r2SCAN+U run on FeCrO3 (space group R-3) finished: volume magnetization μ_0M = 0.47 T